DFT (r2SCAN) predicts that Sc2GeS5 (Imm2) has a volume of the conventional unit cell (16 atoms) of 348.8 Å³.
r²SCAN+rVV10 predicts that CoCl2 (P42/nmc) has a volume of the unit cell (Z = 2) of 138.8 Å³ and a volume per atom of 23.13 Å³.
PET-MAD-S 1.6 (machine-learned potential) gives Mg2HfAu2Ga2 (R-3m) a conventional cell volume (hexagonal axes, 21 atoms) of 386.7 Å³.
SevenNet-0 (machine-learned potential) predicts that ilmenite-type ZnSiO3 has a volume of the unit cell (hexagonal axes, 30 atoms) of 280.8 Å³ and a volume per atom of 9.360 Å³.
GFN1-xTB (tight binding) gives zinc-blende SiSn a unit cell volume of 219.8 Å³ and a number of formula units Z of 4.
optPBE-vdW gives MgZn2Ge3As6 (C2) a cell volume V (24 atoms) of 589.4 Å³ and a volume per atom of 24.56 Å³.
DFT (r2SCAN) gives Li2MgBi (P4/mmm) a unit cell volume of 83.77 Å³ and a number of formula units Z of 1.
r²SCAN+U predicts that CaMnAlF7 (P2/m) has a cell volume (Z = 1) of 143.1 Å³.
DFT (r2SCAN) predicts that B5P2AsSb2 (Imm2) has a unit cell volume (20 atoms) of 289.2 Å³.
PET-OMat-S (machine-learned potential) gives Tl2NiPbTe4 (I-42m) a conventional cell volume (Z = 2) of 500.2 Å³.
DFT (PBEsol) gives ordered Hf1.5Zr0.5MoSi2 (Amm2) a unit cell volume (20 atoms) of 328.5 Å³.
r²SCAN+rVV10+SOC predicts that Mg2Hg5S7 (R3m) has a unit cell volume (hexagonal axes, Z = 3) of 1029 Å³.
vdW-DF2 predicts that La3LuSe6 (Pnnm) has a unit cell volume of 1194 Å³ and a number of atoms in the cell of 40.
DFT (LDA) gives In2AlGaP3As (Amm2) a unit cell volume of 365.6 Å³, a number of atoms in the cell of 16 and a volume per atom of 22.85 Å³.
DFT (PBEsol) gives YPd2Mg3 (P6/mmm) a unit cell volume (Z = 1) of 117.4 Å³.
DFT (PBEsol) predicts that MgCdZn2Te4 (R3m) has a volume of the conventional unit cell (hexagonal axes) of 738.4 Å³ and a number of formula units Z of 3.